| Crystal | Space group | Theory | Result |
|---|---|---|---|
| BiInTe (bismuth indium telluride) | Pnma | r2SCAN+rVV10 | κL along a at room temperature (BTE, r2SCAN) 1.86 W/m-K; component of the lattice thermal conductivity tensor along b at room temperature (DFT-r2SCAN, BTE) 4.19 W/m-K; κL,c(300 K) from DFT (r2SCAN) + phonon BTE 1.15 W/m-K; thermal-conductivity-weighted median phonon mean free path at room temperature from r2SCAN BTE calculations 49.2 nm; isotopically pure average lattice thermal conductivity at room temperature (r2SCAN, BTE) 2.41 W/m-K; r2SCAN BTE 4ph share of heat-carrying phonon scattering at room temperature 11.0 % |
| CaF2(110) (Fm-3m) with a CsBr(110) (Pm-3m) overlayer | - | r2SCAN+rVV10 with HSE06 band edges | ΔEv (film relative to the substrate) 2.60 eV; ΔEc (film relative to the substrate) -1.33 eV |
| ordered Mg3In0.75Al0.25 | P4/mmm | r²SCAN | mean Bader basin volume V_Bader of Mg 10.6 Å³; mean Bader basin volume V_Bader of In 55.2 Å³; mean Bader basin volume V_Bader of Al 56.6 Å³ |
| La8Al | I4/mmm | r²SCAN | 450 nm reflectance 74 %; 550 nm reflectance 74 %; 633 nm reflectance 73 %; 650 nm reflectance 73 % |